Calculated properties

compound	space group	functional	electrons' distance to the next band at their edge [eV]	holes' least distance to the next band, among the states near their edge [eV]	hole mass in the lightest direction [mₑ]	hole mass in the heaviest direction [mₑ]	distance from the holes' edge to the other spin's [eV]	holes' distance to the next band at their edge [eV]
rhombohedral KInCr2O8	R-3	r2SCAN+rVV10	0.36	0.00	6.36	7.87	0.00	0.13